Simulation summary

| Compound | Symmetry | Theory | Remark | Result |
|---|---|---|---|---|
| B2O3 | I-43d | DFT-r2SCAN | - | unit cell volume (Z = 24) 883.2 Å³; volume per atom 7.360 Å³ |
| tetragonal RbScO2 | I-42d, #122 | DFT-r2SCAN | - | volume of the unit cell (16 atoms) 306.1 Å³ |
| tetragonal LuPb2 | I4/mmm, #139 | SevenNet-0 (machine-learned potential) | doubtful: it relaxed to a cell whose proportions differ from the given one's by over 8% | volume of the conventional unit cell 172.0 Å³; number of atoms in the cell 6 |
| monoclinic NaSrSiTe3 | C2/m, #12 | DFT-r2SCAN | - | volume of the conventional unit cell (Z = 4) 844.6 Å³ |
| LiBa8Mg2MnMo4O24 | I4/mmm | r²SCAN+U | - | volume of the conventional unit cell (80 atoms) 1065 Å³ |
| AlZr4In5 | P4/mmm | DFT-r2SCAN | - | cell volume (10 atoms) 219.0 Å³ |
| orthorhombic Zr3W | Immm, #71 | r²SCAN+D3(BJ)-ATM | - | cell volume 167.2 Å³; number of atoms in the cell 8 |
| monoclinic In2GeS4 | C2/m, #12 | DFT-r2SCAN | - | cell volume V 313.0 Å³; number of formula units Z 2; volume per atom 22.36 Å³ |
| Ba2Mg4Au2ZnCd | P4mm | DFT-PBEsol | - | conventional cell volume 511.1 Å³; number of formula units Z 2; volume per atom 25.56 Å³ |
| BiInSe2 | R-3m | DFT-HSE06 | - | unit cell volume (hexagonal axes) 348.1 Å³; number of atoms in the cell 12; volume per atom 29.01 Å³ |
| hexagonal LaCuSb | P63/mmc, #194 | DFT-PBEsol | - | unit cell volume (6 atoms) 143.1 Å³ |
| cubic NaLi3F4 | Pm-3m, #221 | DFT-PBE | - | cell volume 78.38 Å³; number of formula units Z 1 |
| orthorhombic CTe2 | Cmce, #64 | SCAN+rVV10 | - | unit cell volume (Z = 4) 396.5 Å³ |
| tetragonal FeMn4Ni4 | I4/mmm, #139 | PET-OMat-S (machine-learned potential) | not the ground state | cell volume (18 atoms) 192.4 Å³ |
| monoclinic Ti2SiO6 | C2, #5 | rigid-ion Morse (force field) | - | volume of the unit cell (18 atoms) 298.5 Å³ |
| tetragonal Hf4Ag3PdCu4 | I4mm, #107 | DFT-r2SCAN | - | unit cell volume (Z = 2) 395.0 Å³ |
| infinite-layer SrFeO2 | P4/mmm, #123 | r²SCAN+U | - | volume of the unit cell 55.48 Å³; number of atoms in the cell 4 |
| PbF4 | I4/mmm | DFT-PBE | - | unit-cell volume (Z = 2) 171.0 Å³; volume per atom 17.10 Å³ |
| monoclinic CsKGeF6 | C2, #5 | DFT-HSE06 | - | unit cell volume 387.4 Å³; number of formula units Z 2; volume per atom 21.52 Å³ |
| CdZrCSe | P3m1 | DFT-r2SCAN | - | unit-cell volume (Z = 1) 91.54 Å³; volume per atom 22.88 Å³ |
| orthorhombic MgCdSeS | Pmm2, #25 | DFT (LDA) | - | unit cell volume 156.1 Å³; number of atoms in the cell 8 |
| Ag2InGe | P21/m | DFT-r2SCAN | - | volume of the unit cell 1620 Å³; number of formula units Z 20 |
| orthorhombic CuTlSSe | Pmm2, #25 | DFT-r2SCAN | - | cell volume (4 atoms) 95.87 Å³ |
| tetragonal RuPt | P4/mmm, #123 | vdW-DF-C09 | - | cell volume V (2 atoms) 28.47 Å³ |
| W3NbC4 | Cmm2 | DFT-PBEsol | - | cell volume V 168.3 Å³; number of formula units Z 2 |
| tetragonal CaRuP | P4/nmm, #129 | DFT-r2SCAN | - | volume of the conventional unit cell 110.8 Å³; number of atoms in the cell 6 |
| tetragonal MgPdCuAu | P4/nmm, #129 | DFT-r2SCAN | - | volume of the unit cell 120.3 Å³; number of formula units Z 2 |
| AlAs | C2/m | DFT-PBE | - | unit cell volume (8 atoms) 195.8 Å³ |
| RuIn3 | P42/mnm | DFT-r2SCAN | - | unit cell volume (Z = 4) 361.1 Å³; volume per atom 22.57 Å³ |
| orthorhombic GaY3N4 | Imm2, #44 | DFT-r2SCAN | - | unit cell volume (Z = 2) 255.3 Å³; volume per atom 15.96 Å³ |
| TaHfN | P4/nmm | DFT-r2SCAN | - | volume of the conventional unit cell (6 atoms) 86.59 Å³ |
| orthorhombic BeBr2 | Ibam, #72 | DFT-r2SCAN | - | volume of the unit cell 344.8 Å³; number of formula units Z 4; volume per atom 28.73 Å³ |